Computed values

crystal; symmetry; method; enthalpy of formation [eV atom⁻¹]
Sc6Ni2In; Immm, #71; r2SCAN; -0.4
MoSbS4; P21/c, #14; r²SCAN+rVV10; -0.6